Simulation summary

Compound & Symmetry & System & Theory & Result \\
\hline
Y$_{6}$Co$_{13}$Cu$_{5}$ & P$\bar{3}$m1 & - & r²SCAN+DMFT at 600 K with a fixed double counting & relative DMFT spectral weight of the magnetic ions at the poorer gap edge (taken as 0 for no gap or a gap set by a wide band) 0.00 % \\
Y2Co5B4 & Fmmm & - & r²SCAN+DMFT at 600 K with a fixed double counting & relative DMFT spectral weight of the magnetic ions at the poorer gap edge (taken as 0 for no gap or a gap set by a wide band) 0.00 %; mean long-time local moment on cobalt in dynamical mean-field theory 0.10 Bohr magnetons \\
CaCu$_{3}$V$_{4}$O$_{12}$ & R$\bar{3}$ & double counting: fixed, kelvin: 600 & r²SCAN+DMFT at 600 K with a fixed double counting & relative DMFT spectral weight of the magnetic ions at the poorer gap edge (taken as 0 for no gap or a gap set by a wide band) 0.00 % \\
ordered W$_{0.5}$Mo$_{0.5}$ & Fd$\bar{3}$m & - & PBEsol+DMFT at 600 K with a fixed double counting & relative DMFT spectral weight of the magnetic ions at the poorer gap edge (taken as 0 for no gap or a gap set by a wide band) 0.00 % \\
V$_{6}$Mo$_{5}$Ir & Immm & - & PBEsol+DMFT at 600 K with a fixed double counting & relative DMFT spectral weight of the magnetic ions at the poorer gap edge (taken as 0 for no gap or a gap set by a wide band) 0.00 % \\
Ge$_{2}$ReO$_{6}$ & P$\bar{3}$1m & double counting: following, kelvin: 600 & r²SCAN+DMFT at 600 K & relative DMFT spectral weight of the magnetic ions at the poorer gap edge (taken as 0 for no gap or a gap set by a wide band) 74 % \\
YPd$_{4}$Au$_{7}$ & P$\bar{1}$ & - & PBEsol+DMFT at 600 K with a fixed double counting & relative DMFT spectral weight of the magnetic ions at the poorer gap edge (taken as 0 for no gap or a gap set by a wide band) 0.00 % \\
MnAlGe & Fdd2 & double counting: fixed, bands: pbesol, kelvin: 600 & PBEsol+DMFT at 600 K with a fixed double counting & relative DMFT spectral weight of the magnetic ions at the poorer gap edge (taken as 0 for no gap or a gap set by a wide band) 0.00 %; mean long-time local moment on manganese in dynamical mean-field theory 0.43 Bohr magnetons \\
Ta$_{4}$Nb$_{2}$Mn$_{7}$H$_{3}$ & R32 & double counting: fixed, bands: r2scan, kelvin: 600 & r²SCAN+DMFT at 600 K with a fixed double counting & relative DMFT spectral weight of the magnetic ions at the poorer gap edge (taken as 0 for no gap or a gap set by a wide band) 0.00 % \\
La$_{3}$Mn$_{2}$N$_{6}$ & I4/mmm & double counting: fixed, bands: r2scan, kelvin: 600 & r²SCAN+DMFT at 600 K with a fixed double counting & relative DMFT spectral weight of the magnetic ions at the poorer gap edge (taken as 0 for no gap or a gap set by a wide band) 0.00 %; mean long-time local moment on manganese in dynamical mean-field theory 2.11 Bohr magnetons \\
Li$_{3}$Sr$_{3}$Ni$_{4}$N$_{4}$ & Immm & - & PBEsol+DMFT at 600 K & relative DMFT spectral weight of the magnetic ions at the poorer gap edge (taken as 0 for no gap or a gap set by a wide band) 0.00 % \\
Co$_{3}$Zn$_{3}$C & Fd$\bar{3}$m & double counting: fixed, bands: pbesol, kelvin: 600 & PBEsol+DMFT at 600 K with a fixed double counting & relative DMFT spectral weight of the magnetic ions at the poorer gap edge (taken as 0 for no gap or a gap set by a wide band) 0.00 % \\
HfTaMoFe$_{6}$ & I4$_{1}$md & double counting: fixed, bands: pbesol, kelvin: 600 & PBEsol+DMFT at 600 K with a fixed double counting & relative DMFT spectral weight of the magnetic ions at the poorer gap edge (taken as 0 for no gap or a gap set by a wide band) 0.00 % \\
Ni$_{9}$Sn & P4/mmm & double counting: fixed, bands: r2scan, kelvin: 600 & r²SCAN+DMFT at 600 K with a fixed double counting & relative DMFT spectral weight of the magnetic ions at the poorer gap edge (taken as 0 for no gap or a gap set by a wide band) 0.00 % \\
MnVO4 & Cmcm & double counting: following, bands: r2scan, kelvin: 600 & r²SCAN+DMFT at 600 K & relative DMFT spectral weight of the magnetic ions at the poorer gap edge (taken as 0 for no gap or a gap set by a wide band) 32 % \\
Co$_{8}$GeS$_{8}$ & Fm$\bar{3}$m & double counting: fixed, bands: r2scan, kelvin: 600 & r²SCAN+DMFT at 600 K with a fixed double counting & relative DMFT spectral weight of the magnetic ions at the poorer gap edge (taken as 0 for no gap or a gap set by a wide band) 0.00 % \\
Ta$_{2}$V$_{6}$Ru$_{16}$ZnGe$_{7}$ & Fm$\bar{3}$m & double counting: fixed, bands: r2scan, kelvin: 600 & r²SCAN+DMFT at 600 K with a fixed double counting & relative DMFT spectral weight of the magnetic ions at the poorer gap edge (taken as 0 for no gap or a gap set by a wide band) 0.00 % \\
D019 Co$_{3}$Pt & - & - & r²SCAN+DMFT at 600 K with a fixed double counting & relative DMFT spectral weight of the magnetic ions at the poorer gap edge (taken as 0 for no gap or a gap set by a wide band) 0.00 % \\
Cr$_{3}$CP & Cmcm & double counting: fixed, bands: pbesol, kelvin: 600 & PBEsol+DMFT at 600 K with a fixed double counting & relative DMFT spectral weight of the magnetic ions at the poorer gap edge (taken as 0 for no gap or a gap set by a wide band) 0.00 % \\
Mg2Co & Fm-3m & j: 0.44, double counting: fixed, bands: pbesol, kelvin: 600 & PBEsol+DMFT at 600 K with J = 0.44 eV and a fixed double counting & relative DMFT spectral weight of the magnetic ions at the poorer gap edge (taken as 0 for no gap or a gap set by a wide band) 0.00 % \\
Ca5Cr3O13 & P63/m & j: 0.2, double counting: following, bands: pbesol, kelvin: 600 & PBEsol+DMFT at 600 K with J = 0.2 eV & relative DMFT spectral weight of the magnetic ions at the poorer gap edge (taken as 0 for no gap or a gap set by a wide band) 0.00 % \\
quaternary Heusler TaFeCoAl & - & double counting: fixed, bands: r2scan, kelvin: 600 & r²SCAN+DMFT at 600 K with a fixed double counting & relative DMFT spectral weight of the magnetic ions at the poorer gap edge (taken as 0 for no gap or a gap set by a wide band) 0.00 % \\
tulameenite (FePt$_{2}$Cu) & - & double counting: fixed, bands: r2scan, kelvin: 600 & r²SCAN+DMFT at 600 K with a fixed double counting & relative DMFT spectral weight of the magnetic ions at the poorer gap edge (taken as 0 for no gap or a gap set by a wide band) 0.00 %; mean long-time local moment on iron in dynamical mean-field theory 2.78 Bohr magnetons \\
CaZrMn$_{4}$Si$_{4}$ & P4/mmm & - & PBEsol+DMFT at 600 K with a fixed double counting & relative DMFT spectral weight of the magnetic ions at the poorer gap edge (taken as 0 for no gap or a gap set by a wide band) 0.00 % \\